Computed values

Within r²SCAN, a random alloy of (Lu<sub>0.375</sub>Gd<sub>0.625</sub>)<sub>2</sub>O<sub>3</sub> (Ia-3, cubic) is found to have an average magnitude of the local Gd spin moment (atomic spheres) of 6.84 μB.